Calculated properties

Ba2CdAs2 (barium cadmium arsenide) [Cmc2_1, No. 36] was studied in OFR2, where its ΔEf equals -1.07 eV atom⁻¹.

Y2Au3Si (yttrium gold silicide) [Pmm2, No. 25] was studied in DFT-r2SCAN, where its D(EF) with spin-orbit interaction equals 0.39 per eV per atom.

Cu2HgSiTe2S2 [C2, No. 5] was studied in DFT-HSE06, where its computed Eg equals 1.05 eV.

Within DFT-PBEsol, PtPo7O16 [C2, No. 5] is found to have a shear modulus of elasticity of 57 GPa and an elastic modulus (E) of 146 GPa.

Within r2SCAN+rVV10, C12H17ClN2OS [P-1, No. 2] is found to have a rate of change of the band gap with pressure of -106 meV/GPa, a computed derivative of the band gap with respect to ln V of 1.20 eV, a computed dE_g^dir/d ln V of 1.64 eV and a bulk modulus B of 11.4 GPa.

the Ba-Pd-Ga-Sn compound BaPd2GaSn [P4/nmm, No. 129] was studied in DFT-r2SCAN, where its real part ε1 of the complex permittivity for 633 nm light equals -12 and its absorptive part ε2 of the complex permittivity for 633 nm light equals 14.

Within r2SCAN+rVV10, La5AsTe4 [I4/mmm, No. 139] is found to have a La 5d PDOS at EF (states/eV/La atom) of 0.83, a La 4f PDOS at EF (states/eV/La atom) of 0.18, an As 4s PDOS at EF (states/eV/As atom) of 0.002, an As 4p PDOS at EF (states/eV/As atom) of 0.065, a Te 5s PDOS at EF (states/eV/Te atom) of 0.004 and a Te 5p PDOS at EF (states/eV/Te atom) of 0.071.

La-site Ge neighboring La-site Si in hexagonal La2O3 [P-3m1, No. 164] was studied in PBE0, where its (2+/0) level relative to the valence band maximum equals 3.39 eV and its (0/2-) level relative to the valence band maximum equals 4.89 eV.

Within DFT-r2SCAN, Al-site Ca neighboring Al-site Ca in wurtzite AlN is found to have a pair binding energy for Ca_Al[+] + Ca_Al[+] → (Ca_Al–Ca_Al)[2+] (positive = bound) of -0.19 eV, a pair binding energy for Ca_Al[0] + Ca_Al[+] → (Ca_Al–Ca_Al)[+] (positive = bound) of 0.20 eV, a pair binding energy for Ca_Al[0] + Ca_Al[0] → (Ca_Al–Ca_Al)[0] (positive = bound) of 0.14 eV, a pair binding energy for Ca_Al[-] + Ca_Al[0] → (Ca_Al–Ca_Al)[-] (positive = bound) of 0.14 eV and a pair binding energy for Ca_Al[-] + Ca_Al[-] → (Ca_Al–Ca_Al)[2-] (positive = bound) of -0.64 eV.

edenharterite TlPbAs3S6 was studied in DFT-r2SCAN, where its Tl-site Vzz equals -6.38 ×10²¹ V/m², its EFG asymmetry parameter η at the Tl site equals 0.82, its Pb-site Vzz equals -7.77 ×10²¹ V/m² and its EFG asymmetry parameter η at the Pb site equals 0.53.

the Ba-Ca-Hg-Bi compound BaCaHgBi2 [Cmc2_1, No. 36] was studied in r2SCAN+rVV10, where its barium 5p occupation number per atom equals 6.0, its band center ε_5p − EF of occupied Ba states equals -14.26 eV, its mercury 5d occupation number per atom equals 9.9, its band center ε_5d − EF of occupied Hg states equals -7.65 eV, its bismuth 6s occupation number per atom equals 1.9 and its band center ε_6s − EF of occupied Bi states equals -10.93 eV.

Ba4Nb14O23 (barium niobium oxide) [Cmmm, No. 65] was studied in DFT-r2SCAN, where its average interband ε₂ between 800 and 2500 nm equals 11.

Within DFT-r2SCAN, the (10-10) surface of Ti3IrPtIn3 [P-6] (ending in half a plane of TiIn over In and Ir) is found to have a work function φ of 4.21 eV.

Rb6I2BrCl2 [C2/m, No. 12] was studied in r2SCAN+rVV10, where its rubidium 4p occupation number per atom equals 6.0, its band center ε_4p − EF of occupied Rb states equals -13.24 eV, its iodine 5p occupation number per atom equals 5.7, its band center ε_5p − EF of occupied I states equals -4.29 eV, its bromine 4p occupation number per atom equals 5.8 and its band center ε_4p − EF of occupied Br states equals -4.88 eV.

BePt4S5 (beryllium platinum sulfide) [I-4m2, No. 119] was studied in DFT-r2SCAN, where its ΔEf equals -0.67 eV atom⁻¹.

Within DFT-r2SCAN, the Ti-Nb-Ir compound Ti2NbIr [Ama2, No. 40] is found to have a density of states at the Fermi level of 0.77 per eV per atom.

Cs2CdZnSb2 (cesium cadmium zinc antimonide) [Ibam, No. 72] was studied in r2SCAN+rVV10, where its average volume of cesium atoms by Bader partitioning equals 39.8 Å³, its average volume of cadmium atoms by Bader partitioning equals 23.2 Å³, its average volume of zinc atoms by Bader partitioning equals 18.2 Å³ and its average volume of antimony atoms by Bader partitioning equals 41.8 Å³.

Y4PdC2 (yttrium palladium carbide) [Cmcm, No. 63] was studied in DFT-r2SCAN, where its ρλ product along the least favorable axis equals 50.4 ×10⁻¹⁶ Ω m² and its current spin polarization equals 7 %.

Within DFT-r2SCAN, Zr2AlGe (zirconium aluminum germanide) [P2_1/m, No. 11] is found to have an Al-site Vzz of -1.44 ×10²¹ V/m², an EFG asymmetry parameter η at the Al site of 0.97, an Al quadrupolar coupling magnitude of 5.11 MHz, a highest Al NQR frequency of 1.36 MHz, a Ge-site Vzz of 1.62 ×10²¹ V/m² and an EFG asymmetry parameter η at the Ge site of 0.56.

β-CaCr2O4 was studied in r2SCAN+U, where its F_vib including zero-point energy at 50 K equals 73 meV/atom, its F_vib including zero-point energy at 100 K equals 73 meV/atom, its F_vib including zero-point energy at 200 K equals 68 meV/atom, its F_vib including zero-point energy at 298 K equals 56 meV/atom, its F_vib including zero-point energy at 600 K equals -15 meV/atom and its F_vib including zero-point energy at 1000 K equals -164 meV/atom.

Ca2Au7Ga2 [C2/m] was studied in DFT-r2SCAN, where its closest Au–Ga contact distance equals 2.57 angstrom, its NN Au–Au separation equals 2.78 angstrom and its closest Ca–Au contact distance equals 3.04 angstrom.

the wurtzite InN(20-21) surface was studied in DFT-r2SCAN, where its surface energy γ equals 1.73 J/m2.

Within r2SCAN+rVV10, InGeF6 [R-3, No. 148] is found to have a magnetic moment per atom of 0.00 μB per atom.

Sr2Co2Ge2C [C2/m, No. 12] was studied in DFT-r2SCAN, where its mean net atomic charge of Sr from Bader analysis equals 1.38 e, its mean net atomic charge of Co from Bader analysis equals -0.11 e, its mean net atomic charge of Ge from Bader analysis equals -0.72 e and its mean net atomic charge of C from Bader analysis equals -1.09 e.